Simulation summary

When perovskite NdNiO3 [Pnma] is calculated with r2SCAN+U, the local magnetic moment on Ni excluding 4f moments is 1.18 μ_B.
When Tb3Mn2C6 [P6_3/m] is calculated with DFT-r2SCAN, the local magnetic moment on Tb excluding 4f moments is -0.04 μ_B.